First-principles data

Formula & Space group & System & Functional & Remark & Result \\
\hline
Sc$_{0.375}$La$_{0.625}$VO$_4$ & I4$_1$/amd & configurationally random alloy & r²SCAN & - & energy of formation -3.2 eV per atom \\
YRh4B4 & P42/nmc & B and Rh on each other's sites, charge: 0 & r²SCAN & - & energy to exchange two nearby atoms 2.15 eV \\
orthorhombic KLaSn$_2$O$_6$ (potassium lanthanum tin oxide) & Imm2 & - & LC-ωPBE & - & volume 13 Å³ per atom \\
orthorhombic HIMnO & Cmc2$_1$ & - & evGW@r2SCAN & - & theoretical band gap 3.4 eV \\
monolayer molybdenum ditelluride/chromium(110) interface & - & - & r2SCAN+rVV10 & - & unrelaxed work of separation 1.654 J/m²; spacing 2.459 Å; work function of the contact 4.916 eV; change of vacuum level on adding the sheet -0.584 eV \\
film of HgIn(01$\bar{1}$2) (R$\bar{3}$m) on aluminum antimonide (110) (F$\bar{4}$3m) & - & - & r2SCAN+rVV10 with HSE06 band edges & this method failed a lab check: a barrier's change between two metals on one substrate & electron barrier 1.06 eV; hole barrier 0.497 eV \\
cubic intermetallic MgLaAgIn (110) & F$\bar{4}$3m & 5.1 Å film & optB86b-vdW & - & theoretical band gap 0.0 eV \\
YWN3 & P21/m & W vacancy, in equilibrium with the phases into which the crystal would decompose & r2SCAN with HSE06 band edges & - & formation energy with Fermi level at valence band top (charge -3) 13.10 eV; formation energy with Fermi level at valence band top (charge -4) 15.72 eV \\